First-principles data

According to DFT (r2SCAN), the Sc-Rh-In compound Sc5RhIn4 (P4/mmm) has an ε″ (interband, 0.5 eV) of 44, an ε″ (interband, 0.75 eV) of 29, an ε″ (interband, 1 eV) of 25, an ε″ (interband, 1.25 eV) of 21, an ε″ (interband, 1.5 eV) of 18 and an ε″ (interband, 2 eV) of 16.